Calculations on holes in the valence band of PbTi(PO4)2 [C2/c, #15] with r2SCAN + SOC yield an absolute Seebeck coefficient S(T = 300 K) at doping level N = 1e+18 cm⁻³ of 693 μV/K, an absolute Seebeck coefficient S(T = 300 K) at doping level N = 1e+19 cm⁻³ of 495 μV/K, an absolute Seebeck coefficient S(T = 300 K) at doping level N = 1e+20 cm⁻³ of 301 μV/K and an absolute Seebeck coefficient S(T = 300 K) at doping level N = 1e+21 cm⁻³ of 128 μV/K.

Calculations on holes in the valence band of Sr6CaHf(BO3)6 [R-3, #148] with HSE06 + SOC (remark: The holes are so heavy that they may hop rather than move in bands, which the calculation assumes) yield an absolute Seebeck coefficient S(T = 300 K) at doping level N = 1e+18 cm⁻³ of 766 μV/K, an absolute Seebeck coefficient S(T = 300 K) at doping level N = 1e+19 cm⁻³ of 568 μV/K, an absolute Seebeck coefficient S(T = 300 K) at doping level N = 1e+20 cm⁻³ of 369 μV/K and an absolute Seebeck coefficient S(T = 300 K) at doping level N = 1e+21 cm⁻³ of 164 μV/K.